First-principles data

When HgS8 (space group C2) is calculated with r2SCAN+rVV10, the unit cell volume is 422.5 Å³ and the number of formula units Z is 2.

We ran MACE-MPA-0 (machine-learned potential) on Ti2GeO (space group R3m) (remark: doubtful: it relaxed to a cell whose proportions differ from the given one's by over 8%) and found that its unit-cell volume (hexagonal axes) is 152.5 Å³ and its number of formula units Z is 3.

When Hf2WOs3 (space group P6_3/mmc) is calculated with DFT-PBE, the cell volume (12 atoms) is 206.6 Å³ and the volume per atom is 17.22 Å³.

When NiFe (space group Fd-3m) is calculated with DFT-PBEsol, the conventional cell volume (Z = 16) is 346.2 Å³ and the volume per atom is 10.82 Å³.